* LiCaMgGa in F-43m: hybrid DFT (HSE06) calculated bandgap 0.00 eV
* LaNbS4 in P2/c: DFT (r2SCAN) minimum optical phonon frequency ω_min at the Γ point (imaginary modes negative) 70.05 cm⁻¹, one-third of the trace of the high-frequency dielectric tensor 8.958, isotropically averaged refractive index n(λ → ∞) 2.993
* CsCo2PuBr8 in R-3: hybrid DFT (HSE06) max. abs. magnetic moment per Pu atom (within atomic spheres) 4.80 μB, max. abs. magnetic moment per Co atom (within atomic spheres) 2.59 μB
* β-Si3N4 in P63/m, Ge on Si's site next to Mg on Si's site: hybrid DFT (HSE06) (remark: Ge_Si–Mg_Si(-2) is lower with its parts further apart) association energy (E_F at midgap, > 0 is attractive) -0.10 eV